Calculated properties

| compound | symmetry | system | functional | magnetic-ion contribution to the states at the poorer edge of that gap [%] |
|---|---|---|---|---|
| Ag1 Ca1 O2 | No. 12 | double counting: following, bands: r2scan, kelvin: 600 | r²SCAN+DMFT at 600 K | 34 |